Computed values

C8H12 [C2/c], at 2 GPa; r2SCAN+D3(BJ); longest C–neighbour distance in the first coordination sphere 1.528 angstrom; volume change -12.30 %
tetragonal zinc manganese iron sulfide (Zn3MnFe8S16) [#114]; DFT-r2SCAN; maximum local magnetic moment 4.04 Bohr magnetons; μ0M 0.10 T; magnetic energy difference ΔE = E_other − EFM (lowest-energy other order) -481 meV per magnetic atom
NiRuTeO6 [P-31c]; DFT-HSE06; max. abs. magnetic moment per Ni atom (within atomic spheres) 1.75 Bohr magnetons; max. abs. magnetic moment per Ru atom (within atomic spheres) 1.17 Bohr magnetons
bilayer with Bi2Te2Se on top of SnS2; r2SCAN+rVV10 with HSE06 band edges (remark: this method failed a lab check: barrier for holes); Ev(SnS2) - Ev(Bi2Te2Se) -1.64 eV